| compound | symmetry | theory | remark | result |
|---|---|---|---|---|
| CaAs2 | I4/mmm | r²SCAN+rVV10 | - | total magnetic moment 0.00 μB/formula unit |
| RuZr3Ba24O31S | Pmm2, #25 | r2SCAN | the magnetic order is undecided | magnetic moment per formula unit 2.00 μB |
| MnK2Cl5Br | I4mm, #107 | optB88-vdW+U+SOC | another spin order may be lower | total spin moment per formula unit 3.01 μB |
| caesium manganese bromide | P63/mmc, #194 | r²SCAN+U+rVV10 | - | total spin moment 0.00 μB/formula unit |
| K2ZrTeO6 | R3 | r2SCAN | - | magnetic moment 0.00 μB per formula unit |
| Cu4Ni2PtCo | I4mm, #107 | r2SCAN | another spin order may be lower | net moment 2.85 μB/formula unit |
| Al2AsP | P3m1 | r2SCAN | - | net moment 0.00 μB/formula unit |
| Ru2CoCaB2 | Cmmm, #65 | r2SCAN | - | total magnetic moment per formula unit 0.00 μB |
| Sn4Sc | Cmcm, #63 | PBEsol | - | net magnetic moment 0.00 μB per formula unit |
| GdPd4AgCd4 | P4/m | r2SCAN | - | magnetic moment per formula unit 7.21 μB |
| PdCoFe2 | P4/mmm, #123 | RPBE | another spin order may be lower | magnetic moment per formula unit 7.79 μB |
| Sr3CoNbN4 | P-1 | r2SCAN | - | net moment per formula unit 0.00 μB |